[r2SCAN+rVV10] La2Ge2Br (space group I41/amd): ratio of the second-smallest to the smallest plasma frequency = 10.0
[r²SCAN] Ba2Ni3P3H (space group P4/mmm): ratio of the second-smallest to the smallest plasma frequency = 16.3